HSE06 run on monoclinic Cd9O2S7 [No. 4] finished: HSE06 conduction-band complexity factor = 1, me* (HSE06, lightest direction) = 0.17 mₑ, me* (HSE06, heaviest direction) = 0.18 mₑ, minimum same-k energy spacing from the lowest conduction band to the next near the conduction band minimum in HSE06 = 1.66 eV, assured Fermi surface complexity factor for electrons from HSE06 = 1, assured electron density-of-states effective mass (HSE06) = 0.17 mₑ